Crystal, Space group, Method, Result
Pd2Ni2GeTi, P4mm, r²SCAN, volume of the unit cell 83.43 Å³; number of atoms in the cell 6
H5NBr2, Imm2, HSE06+D3, volume of the unit cell (Z = 2) 258.5 Å³
Zr3Ru4Sn, R-3m, r²SCAN, unit-cell volume (hexagonal axes) 409.2 Å³; number of atoms in the cell 24
Sc5GeBi2, Pnma, r²SCAN, unit-cell volume (Z = 4) 742.1 Å³